Calculated properties

Bi2Sn2Ba2As in C2/m, #12 was studied in r2SCAN+rVV10, where its ΔE_hull equals 93 meV/atom, its cohesive energy (E_coh) equals 3.45 eV per atom, its DOS at the Fermi level equals 0.46 per eV per atom, its γ_bare equals 7.63 mJ/(mol K²), its mass density equals 6.94 g cm⁻³ and its formation energy with SOC equals -0.672 eV per atom.

Within r²SCAN, Sn2Pd2La in C2/m, #12 is found to have a ΔE_hull of 29 meV/atom, a cohesive energy (E_coh) of 4.56 eV per atom, a DOS at the Fermi level of 0.50 per eV per atom, a γ_bare of 5.95 mJ/(mol K²), a mass density of 8.46 g cm⁻³ and a formation energy with SOC of -0.830 eV per atom.

La4C2Cl5 in Immm, #71 was studied in r2SCAN+rVV10, where its ΔE_hull equals 0.0 meV/atom, its cohesive energy (E_coh) equals 5.57 eV per atom, its DOS at the Fermi level equals 0.19 per eV per atom, its γ_bare equals 4.8 mJ/(mol K²) and its mass density equals 4.67 g cm⁻³.

Within r²SCAN, Ga4Ba3Ge2 in C2/m, #12 is found to have a ΔE_hull of 0.0 meV/atom, a cohesive energy (E_coh) of 3.45 eV per atom, a DOS at the Fermi level of 0.39 per eV per atom, a γ_bare of 8.28 mJ/(mol K²) and a mass density of 5.48 g cm⁻³.

Within r²SCAN, weberite-type Ag2Te2O7 is found to have a ΔE_hull of 0.0 meV/atom, a cohesive energy (E_coh) of 3.51 eV per atom, a DOS at the Fermi level of 0.09 per eV per atom, a γ_bare of 2.4 mJ/(mol K²), a mass density of 6.84 g cm⁻³ and a formation energy with SOC of -0.757 eV per atom.

LaZn12 in I4/mmm was studied in r²SCAN, where its ΔE_hull equals 41 meV/atom, its cohesive energy (E_coh) equals 1.88 eV per atom, its DOS at the Fermi level equals 0.21 per eV per atom, its γ_bare equals 6.5 mJ/(mol K²) and its mass density equals 7.50 g cm⁻³.

Within r²SCAN, Ga2Pd8As in C2/m, #12 is found to have a ΔE_hull of 21 meV/atom, a cohesive energy (E_coh) of 4.24 eV per atom, a DOS at the Fermi level of 0.32 per eV per atom, a γ_bare of 8.1 mJ/(mol K²) and a mass density of 10.58 g cm⁻³.

Nb4V2C3As3 in C2/c was studied in r²SCAN, where its ΔE_hull equals 40 meV/atom, its cohesive energy (E_coh) equals 6.23 eV per atom, its DOS at the Fermi level equals 0.40 per eV per atom, its γ_bare equals 11.3 mJ/(mol K²) and its mass density equals 7.50 g cm⁻³.

AlAu6Mn in I4/mmm, #139 was studied in r²SCAN, where its ΔE_hull equals 28 meV/atom, its cohesive energy (E_coh) equals 3.64 eV per atom, its DOS at the Fermi level equals 0.28 per eV per atom, its γ_bare equals 5.28 mJ/(mol K²), its mass density equals 15.6 g cm⁻³ and its formation energy with SOC equals -0.225 eV per atom.

Ag3TcI2F6 in P-1 was studied in r²SCAN, where its ΔE_hull equals 0.0 meV/atom, its cohesive energy (E_coh) equals 3.39 eV per atom, its DOS at the Fermi level equals 0.51 per eV per atom, its γ_bare equals 14.4 mJ/(mol K²), its mass density equals 5.60 g cm⁻³ and its formation energy with SOC equals -1.499 eV per atom.

Within r²SCAN, PbMgLi2 in Fm-3m, #225 is found to have a ΔE_hull of 34 meV/atom, a cohesive energy (E_coh) of 2.23 eV per atom, a DOS at the Fermi level of 0.22 per eV per atom, a γ_bare of 2.04 mJ/(mol K²), a mass density of 5.26 g cm⁻³ and a formation energy with SOC of -0.321 eV per atom.

Mn2NdBaO5 in P4/mmm, #123 was studied in r²SCAN, where its ΔE_hull equals 0.0 meV/atom, its DOS at the Fermi level equals 0.08 per eV per atom, its γ_bare equals 1.80 mJ/(mol K²), its mass density equals 6.52 g cm⁻³ and its net magnetic moment excluding 4f moments equals 0.00 μB per formula unit.

Ir6Hf5Sc in Immm, #71 was studied in r²SCAN, where its ΔE_hull equals 72 meV/atom, its cohesive energy (E_coh) equals 7.54 eV per atom, its DOS at the Fermi level equals 0.67 per eV per atom, its γ_bare equals 18.8 mJ/(mol K²), its mass density equals 16.8 g cm⁻³ and its formation energy with SOC equals -0.993 eV per atom.

CaRuCu in Imma was studied in r²SCAN, where its ΔE_hull equals 4 meV/atom, its cohesive energy (E_coh) equals 4.16 eV per atom, its DOS at the Fermi level equals 0.43 per eV per atom, its γ_bare equals 3.00 mJ/(mol K²) and its mass density equals 6.62 g cm⁻³.

Within r²SCAN, Pt5Pd5Ta2 in C2/m, #12 is found to have a ΔE_hull of 0.0 meV/atom, a cohesive energy (E_coh) of 5.94 eV per atom, a DOS at the Fermi level of 0.45 per eV per atom, a γ_bare of 12.8 mJ/(mol K²), a mass density of 16.88 g cm⁻³ and a formation energy with SOC of -0.525 eV per atom.

Within r²SCAN, La2CoIr4P3 in P-4m2 is found to have a ΔE_hull of 65 meV/atom, a cohesive energy (E_coh) of 6.08 eV per atom, a DOS at the Fermi level of 0.44 per eV per atom, a γ_bare of 10.3 mJ/(mol K²), a mass density of 11.72 g cm⁻³ and a formation energy with SOC of -0.945 eV per atom.

Within r2SCAN+U, V2CrO6 in P4_2/mnm, #136 is found to have a ΔE_hull of 43 meV/atom, a DOS at the Fermi level of 0.08 per eV per atom, a γ_bare of 1.80 mJ/(mol K²) and a mass density of 4.72 g cm⁻³.

AuCu2Pd5 in I4/mmm, #139 was studied in r²SCAN, where its ΔE_hull equals 19 meV/atom, its cohesive energy (E_coh) equals 4.03 eV per atom, its DOS at the Fermi level equals 0.78 per eV per atom, its γ_bare equals 14.72 mJ/(mol K²), its mass density equals 12.29 g cm⁻³ and its formation energy with SOC equals -0.075 eV per atom.

La8Te in P-62m was studied in r²SCAN, where its ΔE_hull equals 43 meV/atom, its cohesive energy (E_coh) equals 4.11 eV per atom, its DOS at the Fermi level equals 1.34 per eV per atom, its γ_bare equals 28.44 mJ/(mol K²), its mass density equals 6.19 g cm⁻³ and its formation energy with SOC equals -0.363 eV per atom.

Pd2LaAsP in P4/nmm, #129 was studied in r²SCAN, where its ΔE_hull equals 32 meV/atom, its cohesive energy (E_coh) equals 4.71 eV per atom, its DOS at the Fermi level equals 0.32 per eV per atom, its γ_bare equals 3.85 mJ/(mol K²) and its mass density equals 8.08 g cm⁻³.

Within r²SCAN, Lu4Rh7Ge6 in Im-3m is found to have a ΔE_hull of 0.0 meV/atom, a cohesive energy (E_coh) of 5.63 eV per atom, a DOS at the Fermi level of 0.44 per eV per atom, a γ_bare of 17.5 mJ/(mol K²) and a mass density of 10.95 g cm⁻³.

Within r²SCAN, Co12Mn5Y2 in R-3m, #166 is found to have a ΔE_hull of 110 meV/atom, a cohesive energy (E_coh) of 4.32 eV per atom, a DOS at the Fermi level of 0.42 per eV per atom, a γ_bare of 18.6 mJ/(mol K²) and a mass density of 7.52 g cm⁻³.

Within r²SCAN, Zn9Ni3Zr in C2/m, #12 is found to have a ΔE_hull of 5 meV/atom, a cohesive energy (E_coh) of 2.79 eV per atom, a DOS at the Fermi level of 0.37 per eV per atom, a γ_bare of 11.3 mJ/(mol K²) and a mass density of 8.06 g cm⁻³.

Within r2SCAN+rVV10, Rb3Ac2PaS6 in C2/m is found to have a ΔE_hull of 48 meV/atom, a cohesive energy (E_coh) of 4.95 eV per atom, a DOS at the Fermi level of 0.55 per eV per atom, a γ_bare of 15.4 mJ/(mol K²), a mass density of 5.09 g cm⁻³ and a formation energy with SOC of -1.992 eV per atom.

Within r²SCAN, AlZnPdCa in R3m, #160 is found to have a ΔE_hull of 57 meV/atom, a cohesive energy (E_coh) of 3.40 eV per atom, a DOS at the Fermi level of 0.46 per eV per atom, a γ_bare of 4.36 mJ/(mol K²) and a mass density of 4.73 g cm⁻³.

Within r²SCAN, IrZr6Ge2 in P-62m, #189 is found to have a ΔE_hull of 63 meV/atom, a cohesive energy (E_coh) of 6.18 eV per atom, a DOS at the Fermi level of 1.11 per eV per atom, a γ_bare of 23.40 mJ/(mol K²), a mass density of 8.06 g cm⁻³ and a formation energy with SOC of -0.732 eV per atom.

Sr3PdAl3Si2 in P-62m was studied in r²SCAN, where its ΔE_hull equals 116 meV/atom, its cohesive energy (E_coh) equals 3.75 eV per atom, its DOS at the Fermi level equals 0.40 per eV per atom, its γ_bare equals 8.46 mJ/(mol K²) and its mass density equals 4.13 g cm⁻³.

Al3ZnCr8 in P4/mmm, #123 was studied in r²SCAN, where its ΔE_hull equals 39 meV/atom, its cohesive energy (E_coh) equals 3.45 eV per atom, its DOS at the Fermi level equals 0.13 per eV per atom, its γ_bare equals 3.6 mJ/(mol K²) and its mass density equals 5.79 g cm⁻³.

Within r²SCAN, ordered Hf0.5Ti0.5As0.5P0.5 in P-6m2, #187 is found to have a ΔE_hull of 6 meV/atom, a cohesive energy (E_coh) of 5.61 eV per atom, a DOS at the Fermi level of 0.31 per eV per atom, a γ_bare of 1.48 mJ/(mol K²), a mass density of 7.88 g cm⁻³ and a formation energy with SOC of -1.288 eV per atom.

Within r²SCAN, La4Cu5As8 in Amm2 is found to have a ΔE_hull of 10 meV/atom, a cohesive energy (E_coh) of 4.35 eV per atom, a DOS at the Fermi level of 0.15 per eV per atom, a γ_bare of 5.9 mJ/(mol K²) and a mass density of 7.15 g cm⁻³.

Within r²SCAN, Ru3La4C5 in C2/m, #12 is found to have a ΔE_hull of 77 meV/atom, a cohesive energy (E_coh) of 6.33 eV per atom, a DOS at the Fermi level of 0.44 per eV per atom, a γ_bare of 12.4 mJ/(mol K²) and a mass density of 7.00 g cm⁻³.

Within r²SCAN, Hf2Rh5As in Pbam is found to have a ΔE_hull of 0.0 meV/atom, a cohesive energy (E_coh) of 6.26 eV per atom, a DOS at the Fermi level of 0.07 per eV per atom, a γ_bare of 1.28 mJ/(mol K²), a mass density of 12.97 g cm⁻³ and a formation energy with SOC of -0.911 eV per atom.